HSE06 gives a ruthenium dopant on a titanium site (RuTi) in a-Ti33.33O66.67 (remark: this method failed its lab check; a learned potential made the glass) a standard deviation over sites of the transition level above valence band (+1/0) of 0.24 eV, a standard deviation over sites of the transition level above valence band (0/-1) of 0.18 eV and a standard deviation over sites of the transition level above valence band (-1/-2) of 0.13 eV.

HSE06 predicts that Ti on Si's site in amorphous Si4O5N2 (remark: this method failed its lab check in oxides; a learned potential made the glass; HSE06 spreads holes too much in silica; the carrier often lies away from the defect) has a standard deviation over sites of the transition level above valence band (+1/0) of 0.19 eV.

HSE06 gives a gold interstitial defect (Au(i)) in a-Si33.33O66.67 (remark: this method failed its lab check; a learned potential made the glass; HSE06 spreads holes too much in silica) a standard deviation over sites of the transition level above valence band (+1/0) of 0.31 eV, a standard deviation over sites of the transition level above valence band (0/-1) of 0.48 eV and a standard deviation over sites of the transition level above valence band (+1/-1) of 0.14 eV.

HSE06 gives a tantalum dopant on a hafnium site (TaHf) in a-Hf18.18Si18.18N18.18O45.45 (remark: this method failed its lab check in oxides; a learned potential made the glass) a standard deviation over sites of the transition level above valence band (+1/0) of 0.33 eV, a standard deviation over sites of the transition level above valence band (0/-1) of 0.31 eV and a standard deviation over sites of the transition level above valence band (+1/-1) of 0.26 eV.

HSE06 gives Ga on Al's site in amorphous Al3O3N (remark: this method failed its lab check in oxides; a learned potential made the glass) a standard deviation over sites of the transition level above valence band (-1/-2) of 0.57 eV and a standard deviation over sites of the transition level above valence band (0/-2) of 0.46 eV.

HSE06 gives an iron dopant on a silicon site (FeSi) in a-Hf16.67Si16.67O66.67 (remark: this method failed its lab check; a learned potential made the glass) a standard deviation over sites of the transition level above valence band (+1/0) of 0.64 eV, a standard deviation over sites of the transition level above valence band (0/-1) of 0.27 eV, a standard deviation over sites of the transition level above valence band (-1/-2) of 0.36 eV, a standard deviation over sites of the transition level above valence band (-2/-3) of 0.34 eV and a standard deviation over sites of the transition level above valence band (+1/-1) of 0.21 eV.

HSE06 gives an iron dopant on an aluminum site (FeAl) in a-Al50N50 (remark: this method failed its lab check in oxides; a learned potential made the glass) a standard deviation over sites of the transition level above valence band (0/-1) of 0.61 eV.

HSE06 predicts that a cobalt dopant on a hafnium site (CoHf) in a-Al25Hf12.5O62.5 (remark: this method failed its lab check; a learned potential made the glass; the carrier often lies away from the defect) has a standard deviation over sites of the transition level above valence band (+1/0) of 0.38 eV and a standard deviation over sites of the transition level above valence band (+1/-1) of 0.29 eV.

HSE06 predicts that electrons trapped by the film itself in hydrogenated amorphous silicon, with 10% H (remark: this method failed its lab check in oxides; a learned potential made the glass) has a standard deviation over sites of the transition level above valence band (0/-1) of 0.34 eV.

HSE06 predicts that a strontium dopant on a zirconium site (SrZr) in a-Zr33.33O66.67 (remark: this method failed its lab check; a learned potential made the glass) has a standard deviation over sites of the transition level above valence band (0/-1) of 0.15 eV and a standard deviation over sites of the transition level above valence band (0/-2) of 0.13 eV.